Simulation summary

[r2SCAN with independent particles and HSE06's gap] Ge1 Mg2 O4 (space group R-3, #148): Abbe number = 52.3, spread of the onset of absorption between polarisations = 0.50 eV, electronic permittivity by independent particles = 2.56, limiting solar efficiency of a film 500 nm thick = 0.0 %, absorption coefficient at 589 nm = 0.00 per μm